[PET-OMat-S+D3(BJ) (machine-learned potential)] BiSbTe3 (R3m, No. 160): unit cell volume (hexagonal axes) = 493.5 Å³, number of atoms in the cell = 15